Computed values

1. Sr3Cu2Fe2O5S2 (space group I4/mmm, no. 139): r²SCAN average spin moment ms per Fe site including the moments it induces 4.7 μ_B
2. Zn3InAlO6 (space group R3m, no. 160), at 600 kelvin: r²SCAN median speed of heat-carrying phonons along the highest-κ direction 2.4 km s⁻¹, median lifetime of the phonons responsible for heat conduction along the easiest heat-flow direction 12 ps
3. L10 CoPt (space group P4/mmm, no. 123), uniaxial strain ε = -1% along [001]: PBEsol+DMFT largest long-lived d-shell local moment in the paramagnetic state 1.384 μ_B, largest instantaneous d-shell magnetic moment 1.840 μ_B, quasiparticle mass enhancement 3.206
4. Co2(TeO3)F2 (space group Pnma): r2SCAN+U E_above_hull 0.0 meV/atom, ρ 5.47 g/cm3, energy of formation including the spin-orbit interaction -1.683 eV atom⁻¹
5. Sc5FeSe6 (space group P-31m, no. 162): PET-OMat-S (machine-learned potential) (remark: not the ground state) lowest optical phonon frequency at Γ (imaginary shown as negative) -29.71 1/cm
6. a-Si59C41 (2.348 g/cc): r2SCAN with HSE06's shift (remark: a learned potential made the glass; this method failed a lab check: refractive index) n(633 nm) 3.162
7. Na5GeAs3 (space group P21/c): r2SCAN with spin–orbit coupling spin-splitting energy ΔE (VB) 0.00 meV, VB spin-splitting coefficient α 0.00 eV Å, conduction-electron spin splitting 0.00 meV, CB spin-splitting coefficient α 0.00 eV Å
8. HfZrGe2 (space group R-3m, no. 166): WC calculated bandgap 0.0 eV
9. RaSrMgWO6 (space group F-43m, no. 216): r²SCAN cell volume per atom 13 Å³ per atom
10. C12H10O16Tb2 (space group P-1, no. 2): r2SCAN+rVV10 number of 5d electrons per terbium atom in filled states 1.2, centroid of the occupied Tb 5d PDOS (E_VBM = 0) -4.16 eV, number of 1s electrons per hydrogen atom in filled states 0.4, centroid of the occupied H 1s PDOS (E_VBM = 0) -6.52 eV, number of 2p electrons per carbon atom in filled states 2.3, centroid of the occupied C 2p PDOS (E_VBM = 0) -5.23 eV
11. Ge/Si(001) heterojunction with Bi on an interfacial Ge or Si site, 1.69·10¹⁴ at./cm²: r²SCAN energy difference ΔE for Si-site substitution in bulk-like Si, measured from the main interface site -0.02 eV, substitutional dopant energy in the sixth silicon atomic layer from the interface, referenced to the primary interface site -0.01 eV, relative energy (Si site in the 3rd Si atomic layer vs. main interface site) 0.00 eV, energy with respect to the main interfacial site when replacing Si in the first atomic layer of silicon 0.01 eV, energy with respect to the main interfacial site when replacing Ge in the first atomic layer of germanium 0.07 eV, energy at the substitutional site in the second Ge atomic layer relative to the main interface site 0.02 eV
12. Mg2NiSn2 (space group C2/m, no. 12), 119Sn Mössbauer spectrum: r²SCAN mean IS (vs. CaSnO3 or SnO2) 1.88 mm/s